Calculated properties

Calculations on Ba₂Ir₃CuSb₄ (barium iridium copper antimonide) (P-4m2) with r2SCAN yield an absolute value of eQV_zz/h at the copper nucleus of 4.06 MHz and a highest NQR transition frequency for Cu of 2.03 MHz.
With r2SCAN, we obtain for TiAs₂O₇ (C2/c) an absolute value of eQV_zz/h at the arsenic nucleus of 74.1 MHz and a highest NQR transition frequency for As of 37.3 MHz.
Calculations on K₂ZrTeSe₂ (Cmcm) with r2SCAN+rVV10 yield an absolute value of eQV_zz/h at the zirconium nucleus of 24.1 MHz, a highest NQR transition frequency for Zr of 6.90 MHz, an EFG tensor eigenvalue V_zz for Te of -3.02 ×10²¹ V/m², an asymmetry parameter of the electric field gradient at Te of 0.61, an EFG tensor eigenvalue V_zz for Se of -0.77 ×10²¹ V/m² and an asymmetry parameter of the electric field gradient at Se of 0.79.
With r2SCAN+U, we obtain for delafossite CoPdO₂ (R-3m) an absolute value of eQV_zz/h at the oxygen nucleus of 2.17 MHz and a highest NQR transition frequency for O of 0.650 MHz.
With r2SCAN, we obtain for SrCrN₂ (strontium chromium nitride) (P2₁/c) an absolute value of eQV_zz/h at the chromium nucleus of 10.6 MHz and a highest NQR transition frequency for Cr of 5.92 MHz.
Calculations on BaCaCdCl₆ (barium calcium cadmium chloride) (P-31c) with r2SCAN+rVV10 yield an absolute value of eQV_zz/h at the chlorine nucleus of 11.1 MHz and a highest NQR transition frequency for Cl of 6.19 MHz.
Calculations on BaPdZnIn2 (P4/nmm) with r2SCAN yield an absolute value of eQV_zz/h at the palladium nucleus of 51.4 MHz, a highest NQR transition frequency for Pd of 15.4 MHz, an EFG tensor eigenvalue V_zz for Zn of -1.76 ×10²¹ V/m², an asymmetry parameter of the electric field gradient at Zn of 0.00, an absolute value of eQV_zz/h at the zinc nucleus of 5.18 MHz and a highest NQR transition frequency for Zn of 1.55 MHz.
With r2SCAN, we obtain for Na₂Mn₂TaSe₆ (sodium manganese tantalum selenide) (C2/m) an absolute value of eQV_zz/h at the manganese nucleus of 10.5 MHz, a highest NQR transition frequency for Mn of 3.04 MHz, an EFG tensor eigenvalue V_zz for Ta of 7.26 ×10²¹ V/m², an asymmetry parameter of the electric field gradient at Ta of 0.78, an absolute value of eQV_zz/h at the tantalum nucleus of 557 MHz and a highest NQR transition frequency for Ta of 112 MHz.
Calculations on LaCoSb (lanthanum cobalt antimonide) (Cmcm) with r2SCAN yield an absolute value of eQV_zz/h at the cobalt nucleus of 54.1 MHz, a highest NQR transition frequency for Co of 11.4 MHz, an EFG tensor eigenvalue V_zz for Sb of 1.14 ×10²¹ V/m², an asymmetry parameter of the electric field gradient at Sb of 0.70, an absolute value of eQV_zz/h at the antimony nucleus of 15.0 MHz and a highest NQR transition frequency for Sb of 4.17 MHz.
Calculations on Bi₂V₃S₆ (bismuth vanadium sulfide) (P6₃/mcm) with r2SCAN yield an absolute value of eQV_zz/h at the vanadium nucleus of 5.70 MHz and a highest NQR transition frequency for V of 1.18 MHz.
With r2SCAN, we obtain for Hf₃RuZn₂ intermetallic (P4/mmm) an absolute value of eQV_zz/h at the zinc nucleus of 3.96 MHz and a highest NQR transition frequency for Zn of 1.19 MHz.
Calculations on CaAu₅Al₂ intermetallic (Immm) with r2SCAN yield an absolute value of eQV_zz/h at the aluminum nucleus of 9.95 MHz and a highest NQR transition frequency for Al of 2.84 MHz.